Calculated properties

r2SCAN meta-GGA gives monoclinic PdNi3TiZr2As4 [Pm] an electrons per atom (filled shells, Pd 4d) of 9.1, a band centre from the Fermi level (filled shells, Pd 4d) of -4.16 eV, an electrons per atom (filled shells, As 4s) of 1.6, a band centre from the Fermi level (filled shells, As 4s) of -12.14 eV, an electrons per atom (filled shells, As 4p) of 3.8 and a band centre from the Fermi level (filled shells, As 4p) of -4.30 eV.
r²SCAN+rVV10 gives monoclinic Bi3La4Sb [P2/c] an electrons per atom (filled shells, La 5d) of 1.9, an electrons per atom (filled shells, La 4f) of 0.2, a band centre from the Fermi level (filled shells, La 4f) of -1.15 eV, an electrons per atom (filled shells, Bi 6s) of 1.6, a band centre from the Fermi level (filled shells, Bi 6s) of -10.18 eV and an electrons per atom (filled shells, Bi 6p) of 3.7.
r2SCAN meta-GGA gives trigonal Y2LaP3 [P-3m1] an electrons per atom (filled shells, La 5d) of 2.0, an electrons per atom (filled shells, La 4f) of 0.2, a band centre from the Fermi level (filled shells, La 4f) of -1.41 eV, an electrons per atom (filled shells, Y 4d) of 1.9, an electrons per atom (filled shells, P 3p) of 4.0 and a band centre from the Fermi level (filled shells, P 3p) of -1.92 eV.
r2SCAN meta-GGA gives orthorhombic RhCoLa2 [Amm2] an electrons per atom (filled shells, La 5d) of 2.2, a band centre from the Fermi level (filled shells, La 5d) of -1.90 eV, an electrons per atom (filled shells, La 4f) of 0.2, a band centre from the Fermi level (filled shells, La 4f) of -1.58 eV, an electrons per atom (filled shells, Co 3d) of 7.7 and a band centre from the Fermi level (filled shells, Co 3d) of -2.01 eV.
r2SCAN meta-GGA predicts that monoclinic AlScLa2S6 [P21/c] has an electrons per atom (filled shells, La 5d) of 1.7, an electrons per atom (filled shells, La 4f) of 0.2, a band centre from the valence band top (filled shells, La 4f) of -1.49 eV, an electrons per atom (filled shells, Sc 3d) of 1.6, an electrons per atom (filled shells, Al 3p) of 1.7 and an electrons per atom (filled shells, S 3p) of 4.8.
r²SCAN+rVV10 predicts that orthorhombic RhSr3Sb2 [Pnma] has an electrons per atom (filled shells, Rh 4d) of 8.8, a band centre from the Fermi level (filled shells, Rh 4d) of -1.62 eV, an electrons per atom (filled shells, Sb 5s) of 1.7, a band centre from the Fermi level (filled shells, Sb 5s) of -8.97 eV, an electrons per atom (filled shells, Sb 5p) of 4.5 and a band centre from the Fermi level (filled shells, Sb 5p) of -2.11 eV.
r²SCAN+rVV10 gives Tl7Sb2 [Im-3m] an electrons per atom (filled shells, Sb 5p) of 3.3 and a band centre from the Fermi level (filled shells, Sb 5p) of -2.29 eV.
r2SCAN meta-GGA gives orthorhombic Rh2YB2 [Fddd] an electrons per atom (filled shells, Y 4d) of 1.8, a band centre from the Fermi level (filled shells, Y 4d) of -3.13 eV, an electrons per atom (filled shells, Rh 4d) of 8.1, a band centre from the Fermi level (filled shells, Rh 4d) of -3.97 eV, an electrons per atom (filled shells, B 2p) of 2.4 and a band centre from the Fermi level (filled shells, B 2p) of -4.16 eV.
r2SCAN meta-GGA gives orthorhombic InNb4Hf [Cmmm] an electrons per atom (filled shells, In 5p) of 2.3 and a band centre from the Fermi level (filled shells, In 5p) of -2.59 eV.
r²SCAN+rVV10 predicts that monoclinic Sr3As14 [P21/c] has an electrons per atom (filled shells, As 4s) of 1.7, a band centre from the valence band top (filled shells, As 4s) of -10.26 eV, an electrons per atom (filled shells, As 4p) of 3.5 and a band centre from the valence band top (filled shells, As 4p) of -2.80 eV.
r²SCAN+rVV10 gives orthorhombic GaK2I3 [Immm] an electrons per atom (filled shells, K 3p) of 6.0, a band centre from the valence band top (filled shells, K 3p) of -13.17 eV, an electrons per atom (filled shells, Ga 4s) of 2.0, a band centre from the valence band top (filled shells, Ga 4s) of -3.34 eV, an electrons per atom (filled shells, Ga 4p) of 1.0 and an electrons per atom (filled shells, I 5p) of 5.5.
r2SCAN meta-GGA gives tetragonal Sc4La5Si4 [I4/m] an electrons per atom (filled shells, Si 3p) of 3.2 and a band centre from the Fermi level (filled shells, Si 3p) of -1.87 eV.